Compound & Functional & Remark & Result \\
\hline
1L GeS/1T-TaSe$_{2}$ & r2SCAN+rVV10 & - & unrelaxed work of adhesion 0.319 J/m^2; sheet-to-surface distance 3.183 Å; WF of the contact 4.830 eV \\
monolayer SnS2 on Y(0001) & r2SCAN+rVV10 & the sheet didn't stay whole & unrelaxed work of adhesion 9.27 J/m^2; sheet-to-surface distance 1.45 Å; WF of the contact 3.33 eV; vacuum level (VL) shift due to the added sheet 3.03 eV \\
1L ZrSe$_{3}$/Mg(0001) & r2SCAN+rVV10 & the sheet didn't stay whole & unrelaxed work of adhesion 1.28 J/m^2; sheet-to-surface distance 2.51 Å; WF of the contact 3.86 eV; vacuum level (VL) shift due to the added sheet 1.03 eV \\
1L SnS$_{2}$/WSi$_{2}$(110) & r2SCAN+rVV10 & the sheet didn't stay whole & unrelaxed work of adhesion 3.013 J/m^2; sheet-to-surface distance 2.283 Å; WF of the contact 4.275 eV; vacuum level (VL) shift due to the added sheet 1.170 eV \\
1L SnO/As(0001) & r2SCAN+rVV10 & - & unrelaxed work of adhesion 0.223 J/m^2; sheet-to-surface distance 3.538 Å; WF of the contact 4.452 eV; vacuum level (VL) shift due to the added sheet -0.258 eV \\
1L PtTe$_{2}$/NbS$_{2}$ & r2SCAN+rVV10 & - & unrelaxed work of adhesion 0.406 J/m^2; sheet-to-surface distance 3.08 Å; WF of the contact 6.28 eV; vacuum level (VL) shift due to the added sheet -1.43 eV \\
1L PbI$_{2}$/Nb$_{2}$CS$_{2}$ & r2SCAN+rVV10 & - & unrelaxed work of adhesion 0.209 J/m^2; sheet-to-surface distance 3.525 Å; WF of the contact 5.890 eV; vacuum level (VL) shift due to the added sheet -0.166 eV \\
1L PdS$_{2}$/Al(110) & r2SCAN+rVV10 & - & unrelaxed work of adhesion 0.972 J/m^2; sheet-to-surface distance 2.176 Å; WF of the contact 4.077 eV; vacuum level (VL) shift due to the added sheet 0.381 eV \\
1L BiOBr/Nb(110) & r2SCAN+rVV10 & - & unrelaxed work of adhesion 0.700 J/m^2; sheet-to-surface distance 2.74 Å; WF of the contact 4.69 eV; vacuum level (VL) shift due to the added sheet -0.471 eV \\
1L PdSe$_{2}$/AuIn$_{2}$(111) & r2SCAN+rVV10 & the sheet didn't stay whole & unrelaxed work of adhesion 0.675 J/m^2; sheet-to-surface distance 2.24 Å; WF of the contact 4.21 eV; vacuum level (VL) shift due to the added sheet 0.485 eV \\
1L HfSe$_{2}$/TaN(100) & r2SCAN+rVV10 & - & unrelaxed work of adhesion 1.47 J/m^2; sheet-to-surface distance 2.69 Å; WF of the contact 3.13 eV; vacuum level (VL) shift due to the added sheet 1.64 eV \\
1L InSe/VSe$_{2}$ & r2SCAN+rVV10 & - & unrelaxed work of adhesion 0.249 J/m^2; sheet-to-surface distance 3.42 Å; WF of the contact 5.23 eV; vacuum level (VL) shift due to the added sheet -0.100 eV \\
1L MoSi$_{2}$N$_{4}$/Os(0001) & r2SCAN+rVV10 & - & unrelaxed work of adhesion 0.446 J/m^2; sheet-to-surface distance 3.437 Å; WF of the contact 5.399 eV; vacuum level (VL) shift due to the added sheet -0.896 eV \\
1L MoSSe (Se side down)/VSe$_{2}$ & r2SCAN+rVV10 & - & unrelaxed work of adhesion 0.320 J/m^2; sheet-to-surface distance 3.397 Å; WF of the contact 5.225 eV; vacuum level (VL) shift due to the added sheet 0.586 eV \\
1L InSe/W(111) & r2SCAN+rVV10 & the sheet didn't stay whole & unrelaxed work of adhesion 3.61 J/m^2; sheet-to-surface distance 1.70 Å; WF of the contact 4.22 eV; vacuum level (VL) shift due to the added sheet 0.943 eV \\
monolayer PdSe2 on Re(0001) & r2SCAN+rVV10 & the sheet didn't stay whole & unrelaxed work of adhesion 4.000 J/m^2; sheet-to-surface distance 2.103 Å; WF of the contact 5.038 eV; vacuum level (VL) shift due to the added sheet 0.186 eV \\
monolayer MoSSe (S side down) on TaS2 & r2SCAN+rVV10 & - & unrelaxed work of adhesion 0.326 J/m^2; sheet-to-surface distance 3.20 Å; WF of the contact 6.13 eV; vacuum level (VL) shift due to the added sheet -0.923 eV \\
1L MoSi$_{2}$N$_{4}$/Ti(10$\bar{1}$0) & r2SCAN+rVV10 & - & unrelaxed work of adhesion 0.781 J/m^2; sheet-to-surface distance 2.31 Å; WF of the contact 3.97 eV; vacuum level (VL) shift due to the added sheet -0.552 eV \\
1L WSSe (S side down)/Co(10$\bar{1}$0) & r2SCAN+rVV10 & - & unrelaxed work of adhesion 1.10 J/m^2; sheet-to-surface distance 2.08 Å; WF of the contact 4.83 eV; vacuum level (VL) shift due to the added sheet -0.953 eV \\
1L ZrSe$_{2}$/Cu(100) & r2SCAN+rVV10 & - & unrelaxed work of adhesion 1.092 J/m^2; sheet-to-surface distance 2.28 Å; WF of the contact 4.668 eV; vacuum level (VL) shift due to the added sheet 0.374 eV \\
1L α-In$_{2}$Se$_{3}$ (octahedral In down)/TaSe$_{2}$ & r2SCAN+rVV10 & - & unrelaxed work of adhesion 0.253 J/m^2; sheet-to-surface distance 3.40 Å; WF of the contact 5.61 eV; vacuum level (VL) shift due to the added sheet -1.35 eV \\
1L BiOI/Y(0001) & r2SCAN+rVV10 & the sheet didn't stay whole & unrelaxed work of adhesion 1.341 J/m^2; sheet-to-surface distance 2.631 Å; WF of the contact 3.421 eV; vacuum level (VL) shift due to the added sheet 0.702 eV \\
1L BiOI/W(111) & r2SCAN+rVV10 & the sheet didn't stay whole & unrelaxed work of adhesion 0.903 J/m^2; sheet-to-surface distance 2.54 Å; WF of the contact 4.29 eV; vacuum level (VL) shift due to the added sheet -0.147 eV \\
monolayer ZrNCl on Fe(110) & r2SCAN+rVV10 & - & unrelaxed work of adhesion 0.428 J/m^2; sheet-to-surface distance 2.87 Å; WF of the contact 5.09 eV; vacuum level (VL) shift due to the added sheet -0.395 eV \\
1L GeS/Pd(111) & r2SCAN+rVV10 & - & unrelaxed work of adhesion 1.933 J/m^2; sheet-to-surface distance 2.026 Å; WF of the contact 5.333 eV; vacuum level (VL) shift due to the added sheet -1.005 eV \\
1L WSSe (Se side down)/Ti$_{3}$C$_{2}$Cl$_{2}$ & r2SCAN+rVV10 & - & unrelaxed work of adhesion 0.289 J/m^2; sheet-to-surface distance 3.373 Å; WF of the contact 4.536 eV; vacuum level (VL) shift due to the added sheet 0.800 eV \\
1L WSi$_{2}$N$_{4}$/Ag(111) & r2SCAN+rVV10 & - & unrelaxed work of adhesion 0.456 J/m^2; sheet-to-surface distance 3.07 Å; WF of the contact 4.55 eV; vacuum level (VL) shift due to the added sheet -1.10 eV \\
1L SnSe$_{2}$/Pd(100) & r2SCAN+rVV10 & the sheet didn't stay whole & unrelaxed work of adhesion 4.40 J/m^2; sheet-to-surface distance 1.60 Å; WF of the contact 5.16 eV; vacuum level (VL) shift due to the added sheet -0.0158 eV \\